First-principles data

Sc3Te2S (space group C2/m) was studied in r2SCAN+rVV10, where its net magnetisation equals 0.00 μB per formula unit.

Au5Cr3 (space group Cmmm) was studied in DFT (PBEsol) (remark: not the ground state), where its total magnetic moment equals 12.04 μB per formula unit.

Within DFT (r2SCAN), Fe3MgC (space group R-3m) is found to have a total magnetic moment per formula unit of 0.00 μB.

Zr3Mg3N (space group Fd-3m) was studied in DFT (r2SCAN) (remark: the magnetic order is undecided), where its total spin moment equals 1.01 μB per formula unit.

Within r2SCAN+U, NiBi12O20 (space group C2) is found to have a magnetic moment per formula unit of 0.00 μB.

Within r2SCAN+rVV10, B-Nb2O5 (space group C2/c) is found to have a total magnetic moment per formula unit of 0.00 μB.

Pt3FeB2 (space group Fmm2) was studied in optB88-vdW (remark: another spin order may be lower), where its magnetic moment per formula unit equals 2.62 μB.

Ta3Os5 (space group Cmmm) was studied in DFT (PBE), where its total magnetic moment equals 0.00 μB per formula unit.

AlPa2TaN6 (space group P21/c) was studied in DFT (r2SCAN), where its net moment per formula unit equals 0.00 μB.

CuCs2As2O7 (space group Imm2) was studied in DFT (r2SCAN), where its total magnetic moment equals 0.00 μB per formula unit.

Within DFT (r2SCAN), InNi5Se8 (space group F-43m) is found to have a magnetic moment of 3.00 μB/formula unit.

CdSnO4H2 (space group C2/m) was studied in DFT (r2SCAN), where its magnetic moment equals 0.00 μB/formula unit.